Calculated properties

Al2SbP (space group I-42d, No. 122) | r2SCAN+rVV10 and r2SCAN | C11: 110 GPa | C12: 53.5 GPa | C13: 54.5 GPa | C33: 109 GPa | C44: 53.0 GPa | C66: 52.1 GPa
Na2PtC6N6 (space group P-31m) | HSE06+BSE | energy of the first bright exciton: 5.435 eV | refractive index at λ = 589 nm from the Bethe–Salpeter equation: 1.700; vs expt.: Na2PtC6N6 (phase not stated): refractive index 1.568 (single crystal, middle principal value)
intermetallic LaRhIn5 (space group P4/mmm, No. 123) | DFT (r2SCAN) | root-mean-square displacement of lanthanum along the c axis at 298 K: 0.077 Å | u_rms,⊥c(La, 298 K): 0.074 Å | root-mean-square displacement of rhodium along the c axis at 298 K: 0.087 Å | u_rms,⊥c(Rh, 298 K): 0.079 Å | root-mean-square displacement of indium along the c axis at 298 K: 0.097 Å | u_rms,⊥c(In, 298 K): 0.103 Å
strontium calcium hafnium oxide (SrCa3Hf4O12) (space group Pm, No. 6), Li_Ca defect, 1b lattice site, (x, y, z) = (0.98, 0.5, 0.91), growth limit where this defect forms most easily | r2SCAN with HSE06 band edges | formation energy ΔEf with the Fermi level at the center of the bandgap: -0.05 eV
Ca2MnIr3Ge4 (space group P-4m2), neutral Mn vacancy, Mn-rich | DFT (r2SCAN) | unrelaxed E_form: 1.52 eV | total moment difference (final − initial): 2.9 Bohr magnetons
NaCa2Si3O8(OH) (space group P-1), Si vacancy, site 2i at 0.15 0.55 0.78, in the growth that favours it most | r2SCAN with HSE06 band edges | defect formation energy of the -4 charge state for EF at the valence band edge: 19.27 eV
MnTcO4Cl (space group C2/m, No. 12) | r2SCAN+U | E_hull: 9 meV per atom | crystallographic density Dx: 3.22 g/cm³
Tl2PuTe3 (space group C2/m) | r2SCAN+rVV10 | N(EF): 0.61 per eV per atom
L21 Ni2VGa | revTPSS | magnetization M: 0.00 μB/atom
actinium germanide (Ac4Ge3) (space group I-43d, No. 220) | hybrid DFT (HSE06) | calculated VBM–CBM gap: 0.00 eV
zirconium aluminum arsenide (Zr2AlAs) (space group Amm2, No. 38) | DFT (r2SCAN) | unscreened intraband plasma energy: 2.91 eV | energy of the lowest-lying plasmon: 17.68 eV | solar absorptance at zero transmittance: 47 % | VLT (10 nm film): 29 % | width of the hyperbolic frequency range: 0.00 eV | mean interband ε″ (800–2500 nm): 37
C8H10CdK2N2 (space group C2/c, No. 15) | r2SCAN+rVV10 | ΔEf: 0.14 eV atom⁻¹
intermetallic Zr3Nb2Zn (space group P4mm, No. 99) | DFT (r2SCAN) | calculated VBM–CBM gap: 0.00 eV
rubidium tin antimonide (RbSnSb) (space group P3m1, No. 156) | PBEsol+D3 | volume: 36.6 Å³ per atom
magnesium zinc telluride (Mg2ZnTe3) (space group Cc, No. 9), (101) slab | r2SCAN+rVV10 | surface energy γ: 0.45 J/m^2
intermetallic BaIrSn2 (space group Cmcm, No. 63) | DFT (r2SCAN) | intraband plasma frequency: 3.94 eV | root-mean-square Fermi velocity: 6.12 ×10⁵ m/s | λ × ρ0: 20.0 ×10⁻¹⁶ Ω m² | minimum plasma energy ħω_p: 2.82 eV | maximum Drude plasma frequency: 4.64 eV | product of bulk resistivity and mean free path (ρ0λ) along the optimal axis: 14.8 ×10⁻¹⁶ Ω m²
BaMnSbF(101) surface (space group P4/nmm, No. 129), top layer Sb, then MnF, from the bulk band edges | hybrid DFT (HSE06) | surface ionization potential (IP): 4.73 eV
CaSiN2 (space group Pbca, No. 61), Ni_Ca defect, Wyckoff position 8c at (0.24, 0.51, 0.57) | r2SCAN with HSE06 band edges (remark: further charges may be stable) | (2-/4-) defect level above the top of the valence band: 4.68 eV
barium bismuth nitride (Ba3BiN) (space group P6_3/mmc, No. 194) | r2SCAN and r2SCAN+rVV10 | highest polar longitudinal optical phonon frequency: 386 cm⁻¹
lithium barium uranium selenide (LiBaUSe3) (space group P2_1/m, No. 11) | hybrid DFT (HSE06) | calculated VBM–CBM gap: 0.19 eV
Al2SeS, free-standing 2D crystal | HSE06@PBE (remark: doubtful) | ionization potential (IP): 6.41 eV
NiOBr (space group P4/nmm, No. 129) | DFT (r2SCAN) | average spin moment per Ni atom including induced moments: 1.81 Bohr magnetons
lithium niobium oxide (Li8Nb2O9) (space group P-1, No. 2), O_i defect | hybrid DFT (HSE06) | (-/2-) defect level above the top of the valence band: 2.42 eV | (-/2-) defect level below the bottom of the conduction band: 2.52 eV
BaLaNbVO6 (space group I-4, No. 82) | DFT (r2SCAN) | calculated smallest direct gap: 0.71 eV